Simulation summary

Ru4H3BC12O12 (Cm, monoclinic), 99Ru Mössbauer spectroscopy by r²SCAN+rVV10 → average Mössbauer isomer shift (IS) referenced to ruthenium metal -0.06 mm/s